We ran HSE06 + SOC on CuPSr in P6₃/mmc, hexagonal and found that its hole mass in the heaviest direction is 0.94 m_e, its hole density of states mass is 0.37 m_e and its effective density of valence states at 300 K is 5.7e+18 per cm³.